Calculated properties

Within DFT-r2SCAN, Ba2PdInO6 (space group Fm-3m) is found to have a TC of 143 K, a mean-field transition temperature TMF of 173 K, a Weiss temperature of 173 K and a magnon band width of 112 meV.
triclinic Ca1 O6 V1 Y2 (space group P1, No. 1) was studied in r²SCAN+U, where its TC equals 1.4 K, its mean-field transition temperature TMF equals 1.9 K, its Weiss temperature equals 1.9 K, its magnon band width equals 1.9 meV, its magnon stiffness constant D equals 5.7 meV Å² and its exchange stiffness constant equals 0.02 pJ/m.
monoclinic Ag2 Cr1 F7 (space group C2/c, No. 15) was studied in r²SCAN+U, where its TC equals 41 K, its mean-field transition temperature TMF equals 75 K, its Weiss temperature equals -40 K, its magnon band width equals 83 meV, its magnon stiffness constant D equals 121 meV Å² and its exchange stiffness constant equals 0.39 pJ/m.
monoclinic B2 Cr1 F8 (space group C2/c, No. 15) was studied in r²SCAN+U, where its TC equals 2.2 K, its mean-field transition temperature TMF equals 3.5 K, its Weiss temperature equals 3.5 K, its magnon band width equals 1.1 meV, its magnon stiffness constant D equals 1.2 meV Å² and its exchange stiffness constant equals 0.02 pJ/m.
Within DFT-r2SCAN, monoclinic F6 Pd1 Pt1 (space group P2_1/c, No. 14) is found to have a TC of 54 K, a mean-field transition temperature TMF of 66 K, a Weiss temperature of 66 K, a magnon band width of 26 meV, a magnon stiffness constant D of 122 meV Å² and an exchange stiffness constant of 0.90 pJ/m. Experimentally, F6 Pd1 Pt1 (LiSbF6 type, R-3) has a Curie-Weiss temperature of 22 K. Experimentally, F6 Pd1 Pt1 (R-3) has a Curie temperature of 25 K.
trigonal Ag1 Cl6 Mn2 (space group P-31m, No. 162) was studied in DFT-r2SCAN, where its TC equals 185 K, its mean-field transition temperature TMF equals 206 K and its Weiss temperature equals 206 K.
Within DFT-r2SCAN, tetragonal Fe1 Sc3 Zn2 (space group P4/mmm, No. 123) is found to have a TC of 657 K, a mean-field transition temperature TMF of 1200 K and a Weiss temperature of 1200 K.
Within r²SCAN+U+rVV10, triclinic Cl6 Mn1 V1 (space group P1, No. 1) is found to have a TC of 48 K, a mean-field transition temperature TMF of 150 K, a Weiss temperature of 120 K, a magnon band width of 65 meV, a magnon stiffness constant D of 26 meV Å² and an exchange stiffness constant of 0.33 pJ/m.